With r²SCAN with HSE06 band edges, we obtain for the Ag self-interstitial (Ag<sub>i</sub>) in monoclinic disilver carbonate (host decomposition products as atomic reservoirs) (remark: further charges may be stable) a formation energy at the VBM for charge state -1 of 3.75 eV.

With r²SCAN+rVV10 with HSE06 band edges, we obtain for N incorporated on the Te sublattice (N<sub>Te</sub>) in copper aluminium ditelluride (I-42d, no. 122) (in the growth regime where the defect forms most readily) a formation energy at the VBM for charge state 0 of 3.25 eV and a formation energy at the VBM for charge state -1 of 3.31 eV.